r2SCAN meta-GGA predicts that B2 IrGa has an electronic density of states N(E$_F$) with SO coupling of 0.25 per eV per atom.

r2SCAN meta-GGA gives Zr3Ir2CuGa2Al (Amm2) an electronic density of states N(E$_F$) with SO coupling of 0.21 per eV per atom.